Simulation summary

CaRbBr₃ (Pnma, no. 62) (temperature: 300) was studied in r2SCAN, where its ratio of κ_L in the most conductive direction to that in the least conductive at 300 K (Boltzmann transport, r²SCAN) equals 1.14, its fraction of the phonon thermal conductivity carried by interband tunneling at 300 K (r2SCAN BTE) equals 31 % and its four-phonon (4ph) share of scattering among the phonons responsible for heat transport at 300 K from the Peierls–Boltzmann equation in r2SCAN equals 22 %.